Within r²SCAN + spin-orbit coupling, Bi$_{2}$O$_{4}$Ra in C2/m is found to have an electronic band gap at the r2SCAN+SOC level of 2.87 eV. Within r²SCAN+rVV10 shifted to the HSE06 gap, CdCl$_{6}$GeSr in P4$_{2}$nm is found to have an index of refraction at 589 nm for light polarized perpendicular to the c-axis of 1.95 and a refractive index n$_{c}$ at 589 nm of 1.97. Within r²SCAN+rVV10, HfMoO$_{5}$ in P-1 is found to have a net magnetization of 0.0 Bohr magnetons per atom. Within r²SCAN+U, Ca$_{2}$F$_{8}$Mo in C2/m is found to have a per-axis rms displacement of Ca atoms from equilibrium at 0 K of 0.049 Å, a per-axis rms displacement of Mo atoms from equilibrium at 0 K of 0.035 Å and a per-axis rms displacement of F atoms from equilibrium at 0 K of 0.063 Å. Au$_{2}$Ba$_{3}$P$_{4}$Zn$_{2}$ in P-3m1 (-3% (0001) biaxial strain, out-of-plane dimension fixed) was studied in HSE06, where its density of states within about 0.4 eV of the Fermi energy equals 0.122 states/eV per atom. Bi$_{3}$Nb$_{12}$Sb in Pmmm was studied in r2SCAN, where its N(E$_{F}$) with SOC equals 0.31 per eV per atom. Within r²SCAN+rVV10 with HSE06 band edges, $\mathrm{Cd_{Ga}}$ in AgCd$_{2}$GaSe$_{4}$ in I-42m is found to have an acceptor ionization energy (0/−) of 0.10 eV and a trap depth E$_{c}$ − E$_{t}$ (0/−) of 1.35 eV. Within r2SCAN, MgZr8 in I4/mmm is found to have a ⟨V$_{Bader}$⟩(Mg) of 7.5 Å3 and a ⟨V$_{Bader}$⟩(Zr) of 25.0 Å3. Within r2SCAN, Rb$_{2}$KScF$_{6}$ in P2$_{1}$/c, monoclinic is found to have a ⟨V$_{Bader}$⟩(Rb) of 26.6 Å3, a ⟨V$_{Bader}$⟩(K) of 18.4 Å3, a ⟨V$_{Bader}$⟩(Sc) of 8.0 Å3 and a ⟨V$_{Bader}$⟩(F) of 17.1 Å3. CuLiSe in F-43m was studied in PBEsol, where its calculated band-gap energy equals 0.5 eV. GaLiRhZn in Pm (uniaxially strained by +1.5% along [001]) was studied in r2SCAN, where its lattice parameter a equals 4.928 Å, its cell length b equals 4.184 Å, its c lattice constant equals 5.399 Å, its ρ equals 7.367 g/cc, its average nearest-neighbour interatomic distance equals 2.470 Å and its shortest center-to-vertex distance in the Rh coordination polyhedron equals 2.506 Å. Al$_{3}$Fe$_{2}$Zn in P4/mmm was studied in r2SCAN, where its partial DOS of Fe 3d states at E$_{F}$ per eV and Fe atom equals 0.70, its partial DOS of Zn 3d states at E$_{F}$ per eV and Zn atom equals 0.013 and its partial DOS of Al 3p states at E$_{F}$ per eV and Al atom equals 0.17. Within r2SCAN, Cs$_{4}$HgP$_{2}$ in R-3m is found to have a ρ of 4.150 g/cc, an average nearest-neighbour interatomic distance of 3.096 Å, a lattice parameter a of 6.224 Å, a c lattice constant of 28.42 Å and an average distance from the Cs site to its first coordination shell of 3.982 Å. C$_{11}$H$_{10}$ClN$_{3}$O in P-1 was studied in r²SCAN+rVV10, where its E$_{hull}$ equals 303 meV/atom, its cohesive energy of the solid equals 4.94 eV atom⁻¹ and its ρ equals 1.54 g/cc. Within r2SCAN, Rb6CrF12 in P-1 is found to have a ⟨V$_{Bader}$⟩(Rb) of 26.6 Å3, a ⟨V$_{Bader}$⟩(Cr) of 6.4 Å3 and a ⟨V$_{Bader}$⟩(F) of 17.1 Å3. FeSbO3 in R3m was studied in r²SCAN+U+rVV10, where its calculated band-gap energy equals 2.6 eV. Within r2SCAN, BiO$_{6}$TeY in P-31c is found to have a principal component of the electric field gradient at the yttrium site of 10.6 ×10²¹ V/m², an EFG asymmetry parameter η at the Y site of 0.00, a principal component of the electric field gradient at the bismuth site of -1.64 ×10²¹ V/m², an EFG asymmetry parameter η at the Bi site of 0.00, a size of the Bi NMR quadrupolar coupling C$_{Q}$ of 16.7 MHz and a position of the highest-frequency peak in the bismuth NQR spectrum of 2.79 MHz. Within G₀W₀@r²SCAN, hexagonal hafnium diboride (remark: a lower bound) is found to have a quasihole lifetime at 2 eV from one-shot GW of 32.9 fs and a G0W0 hole inelastic mean free path at 2 eV of 26.0 nm. Within r2SCAN, Co$_{2}$FePt$_{8}$ in C2/m is found to have a plasma frequency of 3.76 eV, a Fermi-surface rms average of v$_{F}$ of 3.14 ×10⁵ m/s, a ρλ of 13.2 ×10⁻¹⁶ Ω m², a lowest plasma frequency ω$_{p}$ of 3.44 eV, a Drude plasma energy (maximum over directions) of 3.96 eV and a resistivity × MFP along the best axis of 11.2 ×10⁻¹⁶ Ω m². BeTe$_{2}$Zn in Pmc2$_{1}$ (300 K) was studied in r²SCAN+rVV10, where its κ$_{L}$ ∥ a (within one 100 nm grain) equals 8.7 W/m-K, its b-axis lattice thermal conductivity of a single 100 nm grain equals 6.3 W/m-K and its lattice thermal conductivity along the c axis within a single 100 nm grain equals 6.0 W/m-K. Y3TaO7 in C2221 was studied in Boltzmann equation in the hybrid HSE06, where its fractional contribution of the wave-like channel to κ$_{ph}$ at T = 300 K (BTE, HSE06 force constants) equals 22.43 %, its maximum-to-minimum directional phonon thermal conductivity ratio at 300 K from HSE06 equals 1.5, its lowest principal lattice thermal conductivity κ$_{lat}$ at T = 300 K with the HSE06 hybrid functional equals 2.46 W/m-K, its average frequency-normalised phonon broadening at 300 K at the HSE06 level equals 3.7 % and its direction-averaged lattice thermal conductivity κ$_{lat}$ at 300 K from the HSE06 phonon BTE equals 2.88 W/m-K. Mg3ZnIn2 in P4/mmm was studied in r2SCAN, where its ⟨V$_{Bader}$⟩(Mg) equals 7.7 Å3, its ⟨V$_{Bader}$⟩(Zn) equals 31.6 Å3 and its ⟨V$_{Bader}$⟩(In) equals 35.5 Å3. Within r²SCAN+U, KMnPuCl6 in P-31c is found to have an E$_{hull}$ of 23 meV/atom and a ρ of 3.31 g/cc. Within r2SCAN, Co$_{5}$MgZn$_{7}$ in Imm2 is found to have a number of 3d electrons per cobalt atom in filled states of 8.0, an E$_{F}$-referenced center of mass of the occupied Co 3d partial DOS of -2.32 eV, a number of 3d electrons per zinc atom in filled states of 10 and an E$_{F}$-referenced center of mass of the occupied Zn 3d partial DOS of -7.48 eV. Within r2SCAN, Nd2Re3Si5 in P4/mnc is found to have an ε$_{2}$ at 3 eV excluding the intraband (Drude) term of 12 and an ε$_{2}$ at 5 eV excluding the intraband (Drude) term of 13. Within r²SCAN+rVV10 with HSE06 band edges, a cubic Pd$_{3}$Sn(100)/cubic KZnF$_{3}$(100) Schottky contact (remark: this method failed a lab check: a barrier's change between two metals on one substrate) is found to have a Schottky barrier Φ$_{n}$ of 3.49 eV and a Schottky barrier Φ$_{p}$ of 2.89 eV. Cl$_{3}$FrH$_{2}$ in C2/c was studied in r2SCAN, where its r²SCAN bandgap excluding SOC equals 5.93 eV. Within r²SCAN+rVV10, MgCoCuZn2As3 in C2/m is found to have a calculated band-gap energy of 0.0 eV. Within r2SCAN, GeO$_{6}$SnTi in P-31c is found to have an electron mass m* in the basal (ab) plane of 1.2 m0 and an electron mass parallel to the c-axis of 0.89 m0. Br$_{6}$KMnSr in P-31c was studied in r²SCAN+U+rVV10, where its net magnetization equals 0.4 Bohr magnetons per atom. rubidium tetrathiophosphate in Pnma was studied in r²SCAN+rVV10 shifted to the HSE06 gap, where its refractive index at 589 nm for light polarized along a equals 1.97, its refractive index for 589 nm light polarised parallel to the b-axis equals 1.98 and its refractive index n$_{c}$ at 589 nm equals 1.97. Within r2SCAN, Co$_{15}$FeNb$_{16}$Si$_{16}$ in I-43m is found to have a maximum local spin moment of 0.991 μB.